| Crystal | Space group | Functional | Remark | Magnetic moment [μB/formula unit] |
|---|---|---|---|---|
| zinc indium nitride (Zn3InN3) | No. 115 | r²SCAN | - | 0.00 |
| ZrOsSb | F-43m | r²SCAN | - | 0.00 |
| silver magnesium indium selenide (AgMgInSe3) | No. 8 | HSE06 | - | 0.00 |
| Ag11MnGeAs3Se16 | No. 8 | r2SCAN+rVV10 | the magnetic order is undecided | 5.00 |